Pt₅Ge [No. 12]
functional: r2SCAN meta-GGA
single-crystal elastic constant C44: 7.9 GPa
single-crystal elastic constant C55: 32.5 GPa
single-crystal elastic constant C66: 81.3 GPa
single-crystal elastic constant C15: -5.1 GPa
single-crystal elastic constant C25: -35.9 GPa
single-crystal elastic constant C35: -19.4 GPa

infinite-layer barium cuprate
functional: r2SCAN meta-GGA
single-crystal elastic constant C11: 207 GPa
single-crystal elastic constant C12: 101 GPa
single-crystal elastic constant C13: 57.4 GPa
single-crystal elastic constant C33: 179 GPa
single-crystal elastic constant C44: 55.0 GPa
single-crystal elastic constant C66: 85.9 GPa

YSr₅Te₆ [No. 12]
functional: r²SCAN+rVV10
single-crystal elastic constant C11: 73.0 GPa
single-crystal elastic constant C12: 20.2 GPa
single-crystal elastic constant C13: 29.6 GPa
single-crystal elastic constant C22: 73.7 GPa
single-crystal elastic constant C23: 29.7 GPa
single-crystal elastic constant C33: 63.5 GPa

TiMnPt2Ga2 [P-3m1]
functional: r2SCAN meta-GGA
single-crystal elastic constant C11: 286 GPa
single-crystal elastic constant C12: 147 GPa
single-crystal elastic constant C13: 93.6 GPa
single-crystal elastic constant C33: 208 GPa
single-crystal elastic constant C44: 40.2 GPa
single-crystal elastic constant C14: 11.6 GPa

TeS₂ (tellurium disulfide) [No. 5]
functional: r²SCAN+rVV10 and r²SCAN
single-crystal elastic constant C46: -9.4 GPa

Sc₅PSe₄ [No. 87]
functional: r2SCAN meta-GGA
single-crystal elastic constant C11: 158 GPa
single-crystal elastic constant C12: 46.8 GPa
single-crystal elastic constant C13: 34.0 GPa
single-crystal elastic constant C33: 213 GPa
single-crystal elastic constant C44: 40.1 GPa
single-crystal elastic constant C66: 44.3 GPa

C₁₀H₂₆IKN₂O₆ [No. 2]
functional: r²SCAN+rVV10
single-crystal elastic constant C44: 9.1 GPa
single-crystal elastic constant C55: 7.9 GPa
single-crystal elastic constant C66: 6.9 GPa
single-crystal elastic constant C14: -2.2 GPa
single-crystal elastic constant C15: -3.8 GPa
single-crystal elastic constant C16: -1.3 GPa

BaMo₂O₁₂P₂ [No. 14]
functional: r2SCAN meta-GGA
single-crystal elastic constant C46: -0.3 GPa

PbV₂O₁₀P₂ [No. 14]
functional: r²SCAN+U
single-crystal elastic constant C11: 178 GPa
single-crystal elastic constant C12: 56.0 GPa
single-crystal elastic constant C13: 51.5 GPa
single-crystal elastic constant C22: 93.3 GPa
single-crystal elastic constant C23: 70.1 GPa
single-crystal elastic constant C33: 112 GPa

ordered Zr₀.₅Ti₀.₅O₂ [No. 14]
functional: r2SCAN meta-GGA
single-crystal elastic constant C46: -45.2 GPa

Ag2SbSiTe4 [Fmm2]
functional: r²SCAN+rVV10
single-crystal elastic constant C11: 66.9 GPa
single-crystal elastic constant C12: 34.6 GPa
single-crystal elastic constant C13: 29.6 GPa
single-crystal elastic constant C22: 99.7 GPa
single-crystal elastic constant C23: 35.4 GPa
single-crystal elastic constant C33: 34.1 GPa

ordered Ca₃Sb₁.₅P₀.₅ [No. 14]
functional: r²SCAN+rVV10
single-crystal elastic constant C44: 18.2 GPa
single-crystal elastic constant C55: 11.4 GPa
single-crystal elastic constant C66: 20.3 GPa
single-crystal elastic constant C15: -1.0 GPa
single-crystal elastic constant C25: -4.2 GPa
single-crystal elastic constant C35: 2.0 GPa

Bi₂NiZr₆ [No. 189]
functional: r2SCAN meta-GGA
single-crystal elastic constant C11: 192 GPa
single-crystal elastic constant C12: 78.9 GPa
single-crystal elastic constant C13: 78.1 GPa
single-crystal elastic constant C33: 159 GPa
single-crystal elastic constant C44: 73.9 GPa

V₂AlScO₆ [No. 1]
functional: r²SCAN+U
single-crystal elastic constant C11: 365 GPa
single-crystal elastic constant C12: 175 GPa
single-crystal elastic constant C13: 142 GPa
single-crystal elastic constant C22: 360 GPa
single-crystal elastic constant C23: 142 GPa
single-crystal elastic constant C33: 335 GPa

ScAgTe₂ [No. 160]
functional: r²SCAN+rVV10 and r²SCAN
single-crystal elastic constant C11: 74.9 GPa
single-crystal elastic constant C12: 33.4 GPa
single-crystal elastic constant C13: 44.2 GPa
single-crystal elastic constant C33: 105 GPa
single-crystal elastic constant C44: 9.3 GPa
single-crystal elastic constant C14: -3.6 GPa

V₆Ge₂B [No. 189]
functional: r2SCAN meta-GGA
single-crystal elastic constant C11: 328 GPa
single-crystal elastic constant C12: 116 GPa
single-crystal elastic constant C13: 94.4 GPa
single-crystal elastic constant C33: 283 GPa
single-crystal elastic constant C44: 117 GPa